Calculations on A15 GaV$_3$ with PBEsol (remark: doubtful) yield a total spin moment of 0.20 μB/formula unit.

With r2SCAN, we obtain for Cl$_5$Cr$_2$ (C2/c) (remark: another spin order may be lower) a total spin moment of 7.0 μB/formula unit.

Calculations on CuSc(CN2)2 (R-3m) with r²SCAN+D4 yield a total spin moment of 0.00 μB/formula unit.

With r²SCAN-L, we obtain for MnFe (R-3m) a total spin moment of 3.07 μB/formula unit.

Calculations on La3Pa2UN6 (C2/m) with r2SCAN yield a total spin moment of 0.00 μB/formula unit.

With r2SCAN, we obtain for CsPaF6 (P-31c) a total spin moment of 0.00 μB/formula unit.

With HSE06, we obtain for Th2AsON (P2/m) a total spin moment of 0.00 μB/formula unit.

With r2SCAN, we obtain for Mn$_2$NiO$_9$Sr$_3$ (P$\bar{3}$m1) (remark: another spin order may be lower) a total spin moment of 6.79 μB/formula unit.

Calculations on LaSbSe (P4/nmm) with r²SCAN+rVV10 yield a total spin moment of 0.00 μB/formula unit.

Calculations on KN$_{12}$Ni$_2$SrTi$_8$ (C2/m) with r2SCAN (remark: the magnetic order is undecided) yield a total spin moment of 1.54 μB/formula unit.

With LDA+U, we obtain for CdCuF$_4$ (I4/mcm) (remark: other calculations of this phase find no net moment) a total spin moment of 1.00 μB/formula unit.

Calculations on Cu₂InMnSe₄ (I-42m) with MS-PBEl yield a total spin moment of 4.0 μB/formula unit.

With r²SCAN+rVV10, we obtain for O$_2$SnV (R$\bar{3}$m) (remark: other calculations of this phase find no net moment) a total spin moment of 1.99 μB/formula unit.

Calculations on CsGaSnTe$_4$ (C2/c) with r²SCAN+rVV10 yield a total spin moment of 0.00 μB/formula unit.

With r2SCAN, we obtain for Cd2Ga2Se5 (P21) a total spin moment of 0.00 μB/formula unit.

With r2SCAN, we obtain for K$_4$Mo$_2$O$_{12}$TlV (P$\bar{3}$) a total spin moment of 0.00 μB/formula unit.

Calculations on C$_6$FeMnN$_6$Rb$_2$ (Fm$\bar{3}$m) with r2SCAN (remark: another spin order may be lower) yield a total spin moment of 5.00 μB/formula unit.

Calculations on GeSi$_3$Ti$_4$ (P2$_1$/m) with r2SCAN yield a total spin moment of 0.00 μB/formula unit.

Calculations on O$_5$PPdSr (C2/c) with r2SCAN yield a total spin moment of 0.00 μB/formula unit.

Calculations on Re3VS5Se3 (P3m1) with PBE+D3(BJ) yield a total spin moment of 0.09 μB/formula unit.

With PBEsol, we obtain for FeCoB2 (Pmc21) (remark: other calculations of this phase find no net moment) a total spin moment of 1.01 μB/formula unit.

With PBE, we obtain for F$_3$IPb$_2$ (P$\bar{3}$m1) a total spin moment of 0.00 μB/formula unit.

Calculations on Mg2VTaN4 (P2/m) with r2SCAN yield a total spin moment of 0.00 μB/formula unit.

Calculations on Ni7Al2O10 (P-1) with r²SCAN+U yield a total spin moment of 0.00 μB/formula unit.